First-principles data

Crystal & Space group & Method & Extinction ratio of the wire grid at 365 nm [dB] & Transmittance of the wire-grid polariser at a wavelength of 365 nm [%] \\
\hline
tetragonal Mn$_4$LuCaSi$_4$ & P4/mmm & Meep, on r2SCAN & 30.2 & 65 \\